First-principles data

## ordered BaCa2PSb0.5As0.5 (space group I4mm)
LDA results
unit cell volume: 697.6 Å³
number of atoms in the cell: 20
volume per atom: 34.88 Å³

## ordered Rb0.5K0.5PtO2 (space group Amm2)
r2SCAN results
volume of the conventional unit cell: 332.0 Å³
number of atoms in the cell: 16

## Rh3Pt4Cu2 (space group C2/m)
r2SCAN+rVV10 results
unit cell volume (Z = 2): 249.7 Å³
volume per atom: 13.87 Å³

## zirconium(III) chloride (ZrCl3) (space group P6_3/mcm)
PBE results
unit-cell volume: 273.9 Å³
number of atoms in the cell: 8

## ordered Cd0.5Zn0.5Se0.5Te0.5 (space group R3m)
PBEsol results
cell volume (hexagonal axes): 270.3 Å³
number of atoms in the cell: 12

## Nb5Al (space group Cmmm)
r2SCAN results
cell volume V (Z = 2): 211.8 Å³

## ZnMnAl4Se8 (space group P-4)
r2SCAN+rVV10 results
unit cell volume: 338.7 Å³
number of formula units Z: 1

## Na2IrN (space group Cmcm)
r2SCANh results
unit-cell volume: 545.3 Å³
number of atoms in the cell: 32
volume per atom: 17.04 Å³